Computed values

HfAs in Fm-3m, no. 225
functional: PET-OMAD-S (machine-learned potential)
unit-cell volume: 153.8 Å³
number of atoms in the cell: 8

β-gallium sesquiselenide
functional: PET-OMAD-S (machine-learned potential)
unit-cell volume (Z = 4): 486.5 Å³

Cd3Hg2Se5 in R3m
functional: PBEsol+D3(BJ)
unit-cell volume (hexagonal axes): 849.3 Å³
number of atoms in the cell: 30

LaCo2Sb2 in Fmmm, no. 69
functional: SevenNet-0 (machine-learned potential)
unit-cell volume (Z = 4): 411.0 Å³

Pb4SSe2Te in Cccm
functional: PET-MAD-S 1.6 (machine-learned potential)
unit-cell volume: 970.5 Å³
number of formula units Z: 4

Cs3B7O12 in R3m, no. 160
functional: PBEsol
unit-cell volume (hexagonal axes, Z = 3): 912.8 Å³

Hf7Ni6 in R-3m, no. 166
functional: SevenNet-l3i5 (machine-learned potential)
unit-cell volume (hexagonal axes): 641.7 Å³
number of atoms in the cell: 39

MnPd8 in I4/mmm, no. 139
functional: PBEsol
unit-cell volume (Z = 2): 259.8 Å³

La3Rh2InGa2 in Amm2, no. 38
functional: HSE06
unit-cell volume: 387.1 Å³
number of formula units Z: 2

Ba4TiFeTa2O12 in I4/mmm, no. 139
functional: SevenNet-0 (machine-learned potential)
unit-cell volume (40 atoms): 563.4 Å³
volume per atom: 14.09 Å³

Li3NbS2Se2 in Cmm2, no. 35
functional: PET-OMat-S (machine-learned potential)
unit-cell volume (Z = 2): 473.5 Å³
volume per atom: 29.59 Å³

TiSnO4 in I-4m2, no. 119
functional: r2SCAN+D3(BJ)-ATM
unit-cell volume (12 atoms): 150.6 Å³

LiLaTi2O6 in Pmm2, no. 25
functional: LDA
unit-cell volume (Z = 1): 113.7 Å³
volume per atom: 11.37 Å³

ScGa5As in Cm, no. 8
functional: r2SCAN
unit-cell volume: 3052 Å³
number of atoms in the cell: 154

NbV2Mo3Si2 in C2, no. 5
functional: PET-MAD-S 1.6 (machine-learned potential)
unit-cell volume: 228.0 Å³
number of formula units Z: 2

Ca2Mg3H10 in C2/m, no. 12
functional: r2SCAN
unit-cell volume: 628.8 Å³
number of atoms in the cell: 60